First-principles data

compound & space group & system & method & result \\
\hline
Hf₃Si₂ & No. 127 & -1% biaxial strain in the (110) plane & MACE-MPA-0 (machine-learned potential) & lowest optical phonon at the zone centre (negative if imaginary) 82.53 cm⁻¹ \\
Mo₄GaGe & No. 123 & - & PBEsol & lowest optical phonon at the zone centre (negative if imaginary) 76.73 cm⁻¹; resistivity from phonons at 300 K (in the basal plane) 44.03 μΩ cm; resistivity from phonons at 300 K (along c) 40.79 μΩ cm; electron-phonon coupling constant λ 0.924; electrons' mean free path at 300 K 2.901 nm \\
Fe₃Zn & No. 221 & - & HSE06 & lowest optical phonon at the zone centre (negative if imaginary) 171.0 cm⁻¹ \\
Cs₂AuCdI & No. 129 & at 4 GPa & HSE06 & lowest optical phonon at the zone centre (negative if imaginary) 11.82 cm⁻¹ \\
Ti6Sn2O & Fm-3m & - & PET-OMat-S (machine-learned potential) & lowest optical phonon at the zone centre (negative if imaginary) 101.4 cm⁻¹ \\
Zr₂Ir₃Cd₂ & No. 166 & +2.4% uniaxial strain along [1-100], other dimensions held & r²SCAN & lowest optical phonon at the zone centre (negative if imaginary) 65.86 cm⁻¹ \\
Sr3CaS4 & P4/mmm & - & MACE-MPA-0+D3(BJ) (machine-learned potential) & lowest optical phonon at the zone centre (negative if imaginary) 61.15 cm⁻¹ \\
ZrRu3B & Pm-3m & - & HISS+SOC & lowest optical phonon at the zone centre (negative if imaginary) 172.4 cm⁻¹ \\
RbGaIn₂Cl₆ & No. 146 & on the lattice of RbScIn2Cl6 & HSE06 & lowest optical phonon at the zone centre (negative if imaginary) 22.01 cm⁻¹ \\
Ta2CrCu & Fm-3m & - & GAM & lowest optical phonon at the zone centre (negative if imaginary) 152.4 cm⁻¹ \\
Ga₃NPSb & No. 156 & - & HSE06 & lowest optical phonon at the zone centre (negative if imaginary) 49.71 cm⁻¹ \\
Cu3Au-type HfIr₃ & - & - & LDA & lowest optical phonon at the zone centre (negative if imaginary) 136.1 cm⁻¹ \\
TiPtO₄ & No. 12 & - & rev-vdW-DF2 & lowest optical phonon at the zone centre (negative if imaginary) -121.8 cm⁻¹ \\
BiSbTe₅ & No. 8 & -3% uniaxial strain along [010], other dimensions held & rVV10 & lowest optical phonon at the zone centre (negative if imaginary) 35.89 cm⁻¹ \\
Hg₄Zn₃Se₂Te₅ & No. 160 & +0.8% biaxial strain in the (11-20) plane & PET-OMAD-S (machine-learned potential) & lowest optical phonon at the zone centre (negative if imaginary) 14.68 cm⁻¹ \\
TiIr₃ & No. 221 & on the lattice of TiNi3 & optB88-vdW & lowest optical phonon at the zone centre (negative if imaginary) 197.5 cm⁻¹ \\
Pt₇Zn & No. 225 & - & HSE06 & lowest optical phonon at the zone centre (negative if imaginary) 82.03 cm⁻¹ \\
β-HfMo₂O₈ & - & +1.5% uniaxial strain along [100] & PET-OMat-S (machine-learned potential) & lowest optical phonon at the zone centre (negative if imaginary) 64.00 cm⁻¹ \\
TaPt₅ & No. 12 & - & HSE06 & lowest optical phonon at the zone centre (negative if imaginary) 101.5 cm⁻¹ \\
RbNa₂NbO₄ & No. 121 & - & r²SCAN & lowest optical phonon at the zone centre (negative if imaginary) 105.8 cm⁻¹; mean electronic relative permittivity 2.733; long-wavelength refractive index (mean over directions) 1.653; birefringence (extraordinary less ordinary index) 0.015 \\
BaSrCaFeO₅ & No. 44 & at 2 GPa & PET-OMat-S (machine-learned potential) & lowest optical phonon at the zone centre (negative if imaginary) 78.64 cm⁻¹ \\
ZrMo₂O₈ & No. 12 & +1.12% shear strain between [100] and [010] & rVV10 & lowest optical phonon at the zone centre (negative if imaginary) 66.45 cm⁻¹ \\
Sr2IrGe & Amm2 & - & PET-OMAD-S (machine-learned potential) & lowest optical phonon at the zone centre (negative if imaginary) 66.43 cm⁻¹ \\
ScZrGa & No. 107 & - & PET-OMat-S (machine-learned potential) & lowest optical phonon at the zone centre (negative if imaginary) 143.2 cm⁻¹ \\